Formula & Space group & Case & Functional & Remark & Theoretical energy gap [eV] & measured \\
\hline
MgSc₂SnN₄ & I4̄2m & - & HSE12s & - & 3.39 & - \\
Sn₂PbGeSe₈ & P2/m & - & MS0 & - & 0.00 & - \\
Cs₂Cu₂HfS₄ & C2/m & - & r2SCAN meta-GGA & - & 0.34 & - \\
UAl3 & Pm-3m & +2.25% uniaxial strain along [001], other dimensions held & TM & not the ground state & 0.00 & unstrained UAl3 (Pm-3m): band gap 0 eV (a metal, no gap) \\
InAlN₂ & Pmc2₁ & - & GW (G0W0 from r²SCAN) & - & 2.81 & Al0.5In0.5N (alloy, wurtzite, P63mc): optical gap 2.56 eV (film, sputtered on sapphire, degenerate n-type 10^20-10^21 cm-3, Burstein-Moss shifted) \\
anti-rutile dititanium nitride & - & - & HSE06 hybrid DFT & - & 0.00 & - \\
Hf11Ru & Immm & on the lattice of Nb11Ru & r2SCAN meta-GGA & - & 0.00 & - \\
Ra2HgO2Br2 & C2/m & - & r²SCAN+rVV10 & - & 3.57 & - \\
NaBeAs & P4/nmm & - & DFT (PBEsol) & - & 1.29 & - \\
MgCdSSe & R3m & -2.25% biaxial strain in the (0001) plane & HSE06 hybrid DFT & - & 2.25 & - \\
Ca₂Ag₃AuAl₄ & P4̄m2 & - & r2SCAN meta-GGA & - & 0.00 & - \\
Cs₃VO₄ (cesium orthovanadate) & I4̄2m & - & r2SCAN meta-GGA & - & 3.61 & - \\